The niobium self-interstitial (Nbᵢ) in Nb₂P₄O₁₅ in #4 was studied in DFT-HSE06, where its transition level (5+/4+) above Ev equals 1.29 eV, its transition level (5+/4+) below Ec equals 4.05 eV, its transition level (4+/3+) above Ev equals 2.11 eV, its transition level (4+/3+) below Ec equals 3.23 eV, its triple donor level (3+/2+) above Ev equals 3.05 eV and its triple donor level (3+/2+) below Ec equals 2.30 eV. Within DFT-HSE06, interstitial O in Te2O3F2 in P-1 (remark: further charges may be stable) is found to have a transition level (2+/0) above Ev of 1.51 eV and a transition level (2+/0) below Ec of 3.15 eV. The silver self-interstitial (Agᵢ) in silver zinc phosphate in #14 was studied in DD-RSH-CAM, where its donor level (+/0) above Ev equals 4.85 eV, its donor level (+/0) below Ec equals 1.17 eV, its acceptor level (0/-) above Ev equals 4.93 eV and its acceptor level (0/-) below Ec equals 1.08 eV. A nitrogen substitutional on oxygen (N_O) in scheelite-type yttrium orthotantalate was studied in DFT-HSE06 (remark: further charges may be stable), where its triple donor level (3+/2+) above Ev equals 1.16 eV, its triple donor level (3+/2+) below Ec equals 4.90 eV, its double donor level (2+/+) above Ev equals 1.97 eV, its double donor level (2+/+) below Ec equals 4.08 eV, its transition level (+/-) above Ev equals 1.99 eV and its transition level (+/-) below Ec equals 4.07 eV.